DFT results

formula; space group; theory; POP share of the total hole scattering rate at 600 K (pure crystal) [%]; AMSET p-type PF_best/PF_worst at 600 K and the optimal doping for the best axis; doping-optimised p-type AMSET power factor along the most favourable axis at 600 K [μW/(cm K²)]; AMSET electrical conductivity at 600 K for a hole concentration of 10¹⁹ cm⁻³ [S/cm]; AMSET carrier mobility at a p-type doping level of 10¹⁹ cm⁻³ and T = 600 K [cm²/(V s)]
monoclinic gallium aluminum antimonide (GaAl2Sb3); Cc, #9; AMSET without the carriers' screening of phonons (r²SCAN's bands fitted to HSE06's, with spin-orbit coupling); 84; 1.0; 35.0; 209; 131